formula, space group, method, result
Mg3ZnN, Pm-3m, DFT (r2SCAN), volume of the unit cell (5 atoms) 76.65 Å³; volume per atom 15.33 Å³
TaMoAsP, Imm2, PET-OMat-S (machine-learned potential), cell volume (Z = 2) 129.1 Å³
Mo2Re2S5TeSe2, Pm, rVV10, cell volume 240.6 Å³; number of formula units Z 1; volume per atom 20.05 Å³
Sc2IrZn, Fm-3m, LAK, unit cell volume (Z = 4) 287.3 Å³
La6YMg, P4/mmm, DFT (r2SCAN), unit cell volume 287.8 Å³; number of atoms in the cell 8
LiTlO2, I41/amd, r2SCAN+rVV10, unit cell volume (Z = 4) 188.2 Å³
Hg2CdZnSe4, P-42m, DFT (r2SCAN), volume of the conventional unit cell (8 atoms) 220.1 Å³
K2MgCoH6, P-3m1, PET-OMAD-S (machine-learned potential), cell volume V 141.0 Å³; number of atoms in the cell 10
ThCI, C2/m, r2SCAN+rVV10, cell volume (Z = 4) 320.5 Å³
Ti4AlC2O, P-6m2, OFR2, conventional cell volume (8 atoms) 94.06 Å³
In3GaV4O16, C2, DFT-PBEsol, unit cell volume 511.4 Å³; number of formula units Z 2
In2Al3P2As3, Cm, DFT-PBE, unit cell volume 491.1 Å³; number of formula units Z 2
TaSiC2, P63mc, MS-PBEl, volume of the conventional unit cell (8 atoms) 98.74 Å³
SrLaAlTiO6, R3, DFT (r2SCAN), unit cell volume (hexagonal axes) 341.1 Å³; number of formula units Z 3
Li2GaBS4, I-4, PET-OMat-S (machine-learned potential), cell volume V (16 atoms) 283.4 Å³
ZnO, P63mc, SevenNet-l3i5 (machine-learned potential), unit cell volume (Z = 6) 148.8 Å³